First-principles data

FeIr4In3 [P4/mmm] was studied in r2SCAN-L, where its magnetic moment per atom equals 0.5 Bohr magnetons per atom.

F-43m BN(110) on P63/mmc Ti(0001) was studied in r2SCAN+rVV10 (remark: an idealized interface; this method failed its lab check), where its clamped-ion interfacial 1/C equals -1.6 m²/F and its clamped-ion equivalent oxide thickness change ΔEOT equals -0.6 Å.

Within r2SCAN meta-GGA, triclinic WYBa3As5 [P-1] is found to have a theoretical energy gap of 0.2 eV.

Electrons in the conduction band of monoclinic GaTe was studied in r2SCAN + SOC, where its thermopower at 600 K for a doping level of 1e+18 cm⁻³ equals -583 μV K⁻¹, its thermopower at 600 K for a doping level of 1e+19 cm⁻³ equals -387 μV K⁻¹, its thermopower at 600 K for a doping level of 1e+20 cm⁻³ equals -206 μV K⁻¹ and its thermopower at 600 K for a doping level of 1e+21 cm⁻³ equals -88 μV K⁻¹.

Within r2SCAN+rVV10, tetragonal Bi3PtPd4Ba2 [P-4m2] is found to have a dip position in the reflection spectrum of 440 nm and a reflectance at the dip of 33 %.

A Co substitutional on Li (Co_Li) (site 2 of 2) in monoclinic RhScLi2O4 [P2/m] (substituted fraction x = 1/8) was studied in HSE06 hybrid DFT, where its theoretical largest energy gap near the Fermi level equals 0.669 eV, its theoretical energy of the lowest unoccupied state relative to the highest occupied state equals 0.669 eV, its net magnetic moment of the simulation cell (spin only) equals 2 Bohr magnetons and its maximum atom-resolved spin moment equals 1.960 Bohr magnetons.

tetragonal ZrO2 was studied in r2SCAN+rVV10, where its magnetic moment per atom equals 0.0 Bohr magnetons per atom.

Within HSE06 hybrid DFT, trigonal ULiNaBr6 [P-31c] is found to have a max. abs. magnetic moment per U atom (within atomic spheres) of 1.94 Bohr magnetons.

Electrons in the conduction band of monazite-type BiPO4 [P21/c] was studied in r2SCAN + SOC, where its largest ratio of power factor to scattering time at room temperature equals 8.0 ×10¹⁰ W/(m K² s), its largest ratio of power factor to scattering time at 600 K equals 15 ×10¹⁰ W/(m K² s) and its largest ratio of power factor to scattering time at 900 K equals 18 ×10¹⁰ W/(m K² s).

Within r2SCAN meta-GGA, tetragonal AlCo2Mg [P4/mmm] is found to have a width of the energy range where the principal components of Re ε differ in sign of 0.00 eV and a mean imaginary dielectric constant ε₂ due to interband transitions at wavelengths of 800 to 2500 nm of 28.

A Mo monovacancy (V_Mo) in hexagonal ordered W0.25Mo0.75Se2 [P-6m2] (Wyck. 2h, x/a = 1/3, y/b = 2/3, z/c = 0.25) was studied in r2SCAN+rVV10 with HSE06 band edges (remark: further charges may be stable), where its zero-phonon line energy E_ZPL for capture of an electron by the defect with charge 0 equals 0.98 eV, its relaxation energy for electron capture in charge state 0 equals 0.14 eV, its average phonon energy for electron capture in charge state 0 equals 18 meV, its HR factor S, lower limit (e⁻ capture, charge state 0) equals 7.9, its classical nonradiative multiphonon (NMP) barrier for electron capture in charge state 0 equals 1.23 eV and its emission peak energy for radiative electron capture in charge state 0 equals 0.83 eV.

monoclinic ZnNa2O2 [P21/c] was studied in r2SCAN meta-GGA, where its energy above hull (E_hull) equals 0.0 meV/atom, its crystal binding energy relative to isolated atoms equals 3.40 eV/atom and its density equals 3.68 g cm⁻³.